formula	symmetry	system	functional	remark	result	expt.
AsCo2	P-62m, hexagonal	-	r2SCAN	-	shear modulus G 62.5 GPa; modulus of elasticity 167 GPa; Poisson's ratio σ 0.33; theoretical density 8.81 g/cm^3; bulk modulus (K) 165 GPa; universal anisotropy factor A_U 0.10	AsCo2 (phase not stated): density = 8.28 g/cm³
Ca2Co2Ge2N	C2/m, monoclinic	-	r2SCAN	-	resistivity × MFP, worst axis 66.2 ×10⁻¹⁶ Ω m²	-
PdSeO3	P21/m	at 600 K	r2SCAN+rVV10	-	median group speed of heat-carrying modes in the direction of best heat conduction 1.8 km s⁻¹; median relaxation time of heat-carrying phonons along the highest-κ direction 7.5 ps	-
InS	Pnnm, orthorhombic	uniaxial strain ∥ [100]: -1.5%	GLLB-SC	-	directional harmonic mean hole mass ⟨1/m_h*⟩⁻¹ 0.729 m0	-
GeO5SrTi	P21/c, monoclinic	temperature: 600 K	r2SCAN	-	frequency below which phonons contribute 50% of κ_L in 100 nm grains 93 cm-1; frequency below which phonons contribute 90% of κ_L in 100 nm grains 463 cm-1	-
MgO3Sn	Cmcm, orthorhombic	-	LDA	-	formation energy from the elements -2.31 eV per atom	-
trigonal BaMg2P2 (0001)/orthorhombic AlGaN2 (100) [wurtzite (11-20)] interface	-	-	r2SCAN+rVV10 with HSE06 band edges	-	valence band step from AlGaN2 to BaMg2P2 0.710 eV; conduction band step from AlGaN2 to BaMg2P2 -1.92 eV	-
S3TeTi2	Pm, monoclinic	-	r2SCAN+rVV10	-	imaginary part of the interband dielectric function at 0.5 eV 19; imaginary part of the interband dielectric function at 0.75 eV 13; imaginary part of the interband dielectric function at 1 eV 8.7; imaginary part of the interband dielectric function at 1.25 eV 14; imaginary part of the interband dielectric function at 1.5 eV 18; imaginary part of the interband dielectric function at 2 eV 9.9	-
CrPS2Se2	C2/m, monoclinic	-	r2SCAN+rVV10 shifted to the HSE06 gap	-	index of refraction along c at a wavelength of 589 nm 2.67; refractive index along the b axis at 589 nm 3.16; index of refraction along a at a wavelength of 589 nm 3.29	-
Ag3Al5La2	P-4m2, tetragonal	-	r2SCAN	-	electron occupation of the 5d subshell per lanthanum atom 2.2; centre of gravity of the occupied La 5d states with respect to the Fermi energy -2.16 eV; electron occupation of the 4f subshell per lanthanum atom 0.2; centre of gravity of the occupied La 4f states with respect to the Fermi energy -1.57 eV; electron occupation of the 4d subshell per silver atom 9.8; centre of gravity of the occupied Ag 4d states with respect to the Fermi energy -5.24 eV	-
AgCsS3	C2/c, monoclinic	-	r2SCAN	doubtful	directional harmonic mean hole mass ⟨1/m_h*⟩⁻¹ 1.883 m0	-
HfRbS3Tl	P21/m, monoclinic	-	r2SCAN + SOC	-	energy separation of the spin-split valence bands 0.00 meV; valence-band linear Rashba/Dresselhaus spin-splitting coefficient 0.00 eV Å; conduction-band spin splitting 0.00 meV; linear spin-splitting coefficient of the conduction band 0.00 eV Å	-
CsOsP2Rh	I-4m2, tetragonal	-	r2SCAN	-	cell volume per atom 22.7 A^3/atom	-
Hg8Cd7SbO16	C2/m	-	HSE06	-	theoretical band-gap energy 0.00 eV	-
rutile O2Sn	-	nearest-neighbor F_O–Ta_Sn pair	r2SCAN	-	lowest total energy found for defects 3.61 Å apart minus that of the nearest pair in the +2 charge state -0.08 eV; lowest total energy found for defects 3.81 Å apart minus that of the nearest pair in the +2 charge state 0.01 eV; lowest total energy found for defects 4.26 Å apart minus that of the nearest pair in the +2 charge state -0.10 eV; lowest total energy found for defects 4.67 Å apart minus that of the nearest pair in the +2 charge state -0.03 eV; lowest total energy found for defects 4.83 Å apart minus that of the nearest pair in the +2 charge state -0.10 eV	-
CuAu-ordered AlCuS2	-	point defect Al_Cu	HSE06	further charges may be stable	charge-state transition level (0/2+) referenced to the VBM 1.78 eV; charge-state transition level (0/2+) under the CBM 0.98 eV	-
BrF4NO	I4cm, tetragonal	-	r2SCAN+rVV10	-	convex hull distance ΔE_hull 0.0 meV/atom; cohesive energy per atom 2.63 eV per atom; theoretical density 3.09 g/cm^3	-
Ir5Ni	Pmmn, orthorhombic	-	r2SCAN+DMFT at 600 K with a fixed double counting	-	magnetic-ion contribution to the states at the poorer edge of the DMFT gap (0 if there is no gap or a wide band sets it) 0.00 %	-
Ru4Ti3Zr	Pmmm, orthorhombic	-	r2SCAN+SOC	-	D(E) averaged from about 0.2 eV below to about 0.2 eV above E_F 0.254 states/eV per atom	-
Cu3MgScSe4	P-43m, cubic	-	r2SCAN	-	∂E_g/∂p 56.0 meV/GPa; theoretical volumetric deformation potential of the energy gap -3.54 eV; theoretical logarithmic volume derivative of the minimum direct bandgap -3.54 eV; bulk modulus (K) 63.1 GPa	-
AgInGeS4	I-4	(100) surface	r2SCAN+rVV10	-	surface energy per unit area 0.93 J m⁻²	-
PRhSe	P213, cubic	conduction-band electrons	HSE06 + SOC	-	thermopower at 300 K for a doping level of 1e+18 cm⁻³ -695 μV K⁻¹; thermopower at 300 K for a doping level of 1e+19 cm⁻³ -498 μV K⁻¹; thermopower at 300 K for a doping level of 1e+20 cm⁻³ -304 μV K⁻¹; thermopower at 300 K for a doping level of 1e+21 cm⁻³ -136 μV K⁻¹	-
PdPt3Sb8	R-3	-	r2SCAN	-	Re(ε) at 633 nm 18; imaginary dielectric function ε_2(633 nm) 35	-
cubic TmMg (100)/trigonal Si3N4 (10-10) stack	-	-	r2SCAN+rVV10	this method failed a lab check: work of separation	separation work 3.83 J m⁻²	-
Hg2Nb2O7(331) surface	Fd-3m, cubic	-	r2SCAN	perhaps lowered by a distortion	surface energy per unit area 1.05 J m⁻²	-
Ta5IrSi2	I4/mcm	-	r2SCAN	-	cell volume per atom 16.2 A^3/atom	-
BaTm2ZnO5	Pnma	-	r2SCAN	-	r.m.s. amplitude of vibration of barium parallel to the a axis at 298 K 0.079 Å; square root of the b-axis mean-square displacement of Ba at 298 K 0.076 Å; Ba c-axis RMS displacement at 298 K 0.087 Å; r.m.s. amplitude of vibration of thulium parallel to the a axis at 298 K 0.059 Å; square root of the b-axis mean-square displacement of Tm at 298 K 0.062 Å; Tm c-axis RMS displacement at 298 K 0.061 Å	-
Ge3OY5	P63/mcm, hexagonal	-	r2SCAN	-	incompressibility 90 GPa	-
LiCdInSe3	Cm	-	HSE06	-	theoretical smallest direct gap 2.04 eV; theoretical band gap including spin-orbit coupling 1.96 eV	-
Cu6S8WZr	F-43m, cubic	-	r2SCAN	without LO-TO splitting	top zone-centre optical mode 439 cm-1	-
Co4Ir4RhTi3	P2/m, monoclinic	-	HSE06	-	D(E) averaged from about 0.4 eV below to about 0.4 eV above E_F 0.377 states/eV per atom; spin polarization near E_F -20.51 %; highest spin magnetic moment among all atomic sites 2.210 Bohr magnetons	-
Nb2ScZn	P4/mmm, tetragonal	-	LDA (VWN)	-	D(E) averaged from about 0.2 eV below to about 0.2 eV above E_F 1.121 states/eV per atom	-